Computed values

compound, space group, functional, result
BiF5, I4/m, r²SCAN+rVV10, entropy of lattice vibrations at 50 K 22.8 J/(mol K); entropy of lattice vibrations at 100 K 62.4 J/(mol K); entropy of lattice vibrations at 200 K 126.6 J/(mol K); entropy of lattice vibrations at 298 K 173.4 J/(mol K); entropy of lattice vibrations at 600 K 268.2 J/(mol K); entropy of lattice vibrations at 1000 K 342.6 J/(mol K)
AuPdCa2As2, P-6m2, r2SCAN meta-GGA, distance to the convex hull 0.0 meV per atom; cohesive energy 3.93 eV/atom; N(EF) 0.21 per eV per atom; band value of the electronic specific heat coefficient 3.00 mJ/(mol K²); crystallographic density Dx 6.72 g/cm3; formation energy per atom including spin-orbit coupling -1.032 eV/atom
MnZn7, Fm-3m, r2SCAN meta-GGA, distance to the convex hull 12 meV per atom; cohesive energy 1.73 eV/atom; N(EF) 0.28 per eV per atom; band value of the electronic specific heat coefficient 5.20 mJ/(mol K²); crystallographic density Dx 7.64 g/cm3
Rh4MgGe6, I-42m, r2SCAN meta-GGA, distance to the convex hull 14 meV per atom; cohesive energy 4.71 eV/atom; N(EF) 0.14 per eV per atom; band value of the electronic specific heat coefficient 3.6 mJ/(mol K²); crystallographic density Dx 7.72 g/cm3
Ga2PdMg2, C2/m, r2SCAN meta-GGA, distance to the convex hull 28 meV per atom; cohesive energy 3.05 eV/atom; N(EF) 0.31 per eV per atom; band value of the electronic specific heat coefficient 3.65 mJ/(mol K²); crystallographic density Dx 5.36 g/cm3
SrBa2SeO6, Fm-3m, "r²SCAN+rVV10, harmonic, at constant volume", "Cv (r2SCAN, harmonic, T = 298 K) 198 J/(mol K)"
Hg2AgBSe4, I-4, "r²SCAN+rVV10, harmonic", "upper-to-lower edge frequency ratio of the lowest phonon band gap (r2SCAN, 1 if no gap) 1.14; phonon zero-point energy computed with the r2SCAN functional 31.0 meV per atom; vib. entropy (298 K, r2SCAN) 338.4 J/(mol K)"
WNa3O4F, Pnma, r2SCAN meta-GGA, entropy of lattice vibrations at 50 K 23.4 J/(mol K); entropy of lattice vibrations at 100 K 72.0 J/(mol K); entropy of lattice vibrations at 200 K 162.0 J/(mol K); entropy of lattice vibrations at 298 K 230.4 J/(mol K); entropy of lattice vibrations at 600 K 368.1 J/(mol K); entropy of lattice vibrations at 1000 K 477.9 J/(mol K)